Simulation summary

Task: estimate the PBEsol+DMFT at 600 K with a fixed double counting result for V₂N [Pnnm] (double counting: fixed, kelvin: 600).
Answer: magnetic ions' share of the states at the poorer edge of the gap by DMFT, taken as 0 if there is no gap or a wide band sets it 0.0 % and electronic heat capacity coefficient by DMFT 5.7 mJ/(mol K²)